Crystal & Space group & Case & Theory & Result \\
\hline
orthorhombic Ba$_{2}$ZnAs$_{2}$(110)/tetragonal InGaAs$_{2}$(100) [zincblende (110)] heterostructure & - & - & r²SCAN+rVV10 with HSE06 band edges & valence band offset (Ba$_{2}$ZnAs$_{2}$ relative to InGaAs$_{2}$) 0.488 eV; conduction band offset (Ba$_{2}$ZnAs$_{2}$ relative to InGaAs$_{2}$) 1.05 eV \\
NaBaBi & P-62m & (10-11) surface & r2SCAN & γ$_{surf}$ 0.50 J m-2 \\